Calculated properties

KBF4 in P3_121, no. 152 was studied in r²SCAN, where its unit-cell volume (18 atoms) equals 274.5 Å³ and its volume per atom equals 15.25 Å³. MoP2 in C2/m was studied in GGA-PBE, where its volume of the unit cell equals 177.0 Å³ and its number of formula units Z equals 4. Ru2RhNiAl4 in Pmm2 was studied in optB86b-vdW, where its unit cell volume equals 104.4 Å³, its number of formula units Z equals 1 and its volume per atom equals 13.05 Å³. SrUPt2 in Pmmn, no. 59 was studied in r²SCAN, where its volume of the unit cell (Z = 2) equals 198.2 Å³. Cs2ZnO2 in Ibam, no. 72 was studied in GGA-PBEsol, where its cell volume V equals 438.4 Å³, its number of atoms in the cell equals 20 and its volume per atom equals 21.92 Å³. Within r²SCAN, Ta4Ge in I-4, no. 82 is found to have a volume of the conventional unit cell of 2822 Å³ and a number of formula units Z of 32. LuAlO3 perovskite was studied in r²SCAN, where its cell volume (Z = 4) equals 199.0 Å³. Within PET-MAD-S 1.6 (machine-learned potential), SrCaF4 in R-3m is found to have a unit cell volume (hexagonal axes) of 267.5 Å³ and a number of formula units Z of 3. Within r²SCAN+rVV10, Ir2HgTe in P-6m2, no. 187 is found to have a conventional cell volume (4 atoms) of 77.20 Å³ and a volume per atom of 19.30 Å³. CuZn3Te4 in P6_3mc, no. 186 was studied in GGA-PBE, where its volume of the unit cell equals 454.9 Å³ and its number of atoms in the cell equals 16. Li2TaNbO6 in R3 was studied in GGA-PBEsol, where its unit cell volume (hexagonal axes) equals 317.1 Å³, its number of formula units Z equals 3 and its volume per atom equals 10.57 Å³. ordered W0.5Mo0.5S2 in P-3m1, no. 164 was studied in rev-vdW-DF2, where its cell volume V (12 atoms) equals 215.0 Å³ and its volume per atom equals 17.92 Å³. Within Stillinger-Weber (force field), Zn2CdHg3Te6 in Cm, no. 8 is found to have a cell volume V of 764.8 Å³ and a number of formula units Z of 2. Ca2Zn2SeTe3 in Cm, no. 8 was studied in r²SCAN, where its conventional cell volume equals 478.6 Å³, its number of formula units Z equals 2 and its volume per atom equals 29.91 Å³. Within r²SCAN+rVV10, Ag2TeS3 in Cc, no. 9 is found to have a unit-cell volume of 541.7 Å³ and a number of formula units Z of 4. Sr3CdSb2O9 in P-3m1, no. 164 was studied in r²SCAN, where its unit cell volume equals 206.4 Å³ and its number of atoms in the cell equals 15. Within r²SCAN, ScRhIr6 in Fm-3m, no. 225 is found to have a conventional cell volume of 464.0 Å³ and a number of formula units Z of 4. Within GGA-PBE, HfSn2SiO8 in C2, no. 5 is found to have a cell volume V of 530.7 Å³, a number of formula units Z of 2 and a volume per atom of 22.11 Å³. Cu3AsSe4 in P-43m, no. 215 was studied in r²SCAN, where its cell volume (Z = 1) equals 171.8 Å³ and its volume per atom equals 21.47 Å³. Within r²SCAN, NaHSe in P21/m is found to have a volume of the unit cell of 116.0 Å³, a number of formula units Z of 2 and a volume per atom of 19.33 Å³. Within GGA-PBEsol, Na3Ba5Ir in I4mm, no. 107 is found to have a cell volume V of 833.2 Å³, a number of formula units Z of 2 and a volume per atom of 46.29 Å³. Within r²SCAN, KCdBO3 in P6_3/mmc, no. 194 is found to have a cell volume V (Z = 2) of 156.0 Å³. ZnTi2O4 in Cmcm, no. 63 was studied in PET-OMat-S (machine-learned potential), where its unit cell volume (Z = 4) equals 284.2 Å³ and its volume per atom equals 10.15 Å³. Cu5MnBr12 in C2/m, no. 12 was studied in r²SCAN+U+rVV10, where its conventional cell volume (36 atoms) equals 908.3 Å³.